First-principles data

hexagonal SrPd4Ga6 (space group No. 187) by r2SCAN => N(E_F) 0.30 per eV per atom
monoclinic Li5Mg7 (space group No. 12) by r2SCAN => N(E_F) 0.33 per eV per atom
monoclinic NiCuSb4 (space group No. 14) by r2SCAN => N(E_F) 0.47 per eV per atom
tetragonal ZrTi2Ta (space group No. 123) by r2SCAN => N(E_F) 0.90 per eV per atom
hexagonal Sc6FeS2 (space group No. 189) by r2SCAN => N(E_F) 0.84 per eV per atom
D022 TiAl3 (space group No. 139) by r2SCAN => N(E_F) 0.39 per eV per atom
Ta5Ga (space group Cmmm) by r2SCAN => N(E_F) 0.92 per eV per atom
monoclinic Ni2Pt8Cu (space group No. 12) by r2SCAN => N(E_F) 0.85 per eV per atom
orthorhombic Ni2Zn2Al (space group No. 74) by r2SCAN => N(E_F) 0.38 per eV per atom
monoclinic La6PSe3S2 (space group No. 12) by r2SCAN+rVV10 => N(E_F) 0.48 per eV per atom
orthorhombic BaIr4Ge6 (space group No. 42) by r2SCAN => N(E_F) 0.15 per eV per atom
orthorhombic ZrWMn (space group No. 74) by r2SCAN => N(E_F) 0.52 per eV per atom
monoclinic Th2Mn2Ge2C (space group No. 12) by r2SCAN => N(E_F) 0.37 per eV per atom
monoclinic CaRuGe2 (space group No. 11) by r2SCAN => N(E_F) 0.41 per eV per atom
hexagonal Sc4InSnN2 (space group No. 187) by r2SCAN => N(E_F) 0.45 per eV per atom
cubic YMgCuAu (space group No. 216) by r2SCAN => N(E_F) 0.55 per eV per atom